Simulation summary

Calculations on CrB2 [P63/mmc] with r2SCAN yield a unit-cell volume of 187.0 Å³, a number of formula units Z of 8 and a volume per atom of 7.790 Å³.
With TPSSh, we obtain for Mg2AgInSe4 [I-42m] a unit-cell volume (16 atoms) of 439.6 Å³.